Computed values

## C2 Gd2 Ir3 Rh3 (space group R-3m, #166), 2 + 2 superlattice
r²SCAN results
magnetic moment per atom: 1.40 μB/atom

## AlB2-type ScB2 (space group P6/mmm)
r²SCAN results
magnetic moment per atom: 0.00 μB/atom

## Co1 Ge2 Y1 Zn1 (space group Pmma, #51)
r²SCAN results
magnetic moment per atom: 0.00 μB/atom

## Cu4 Se5 W1 (space group I4/mmm, #139)
r²SCAN+rVV10 results
magnetic moment per atom: 0.00 μB/atom

## Hf4MnRu3 (space group P4/mmm)
r²SCAN results
magnetic moment per atom: 0.03 μB/atom

## Ag1 Cu2 S2 Ta1 Te2 (space group P2, #3)
r²SCAN results
magnetic moment per atom: 0.00 μB/atom

## Ag4 Ti5 (space group I4/mmm, #139)
r²SCAN results
magnetic moment per atom: 0.00 μB/atom

## Ag1 Co1 La4 (space group C2/c, #15)
r²SCAN results
magnetic moment per atom: 0.12 μB/atom

## TlCoBiCl6 (space group P312)
HSE06 results
magnetic moment per atom: 0.33 μB/atom

## In2 P4 Sr3 (space group C2/c, #15)
r²SCAN results
magnetic moment per atom: 0.00 μB/atom

## Al4 Co5 Fe1 (space group P4/mmm, #123), at 20 GPa
PBEsol results
magnetic moment per atom: 0.48 μB/atom

## Au1 Ba2 Sr1 (space group Cmcm, #63)
r²SCAN results
magnetic moment per atom: 0.09 μB/atom

## Cs7 Fe4 Te8 (space group Cc, #9)
r²SCAN+rVV10 results
magnetic moment per atom: 0.00 μB/atom

## CaPb3 (space group Pm-3m)
r²SCAN results
magnetic moment per atom: 0.00 μB/atom

## Mn3 Ni2 O24 P6 W1 (space group P1, #1)
r²SCAN+U results
magnetic moment per atom: 0.25 μB/atom

## Al2 Mg1 N4 W1 (space group P63/mmc, #194)
HSE06 results
magnetic moment per atom: 0.00 μB/atom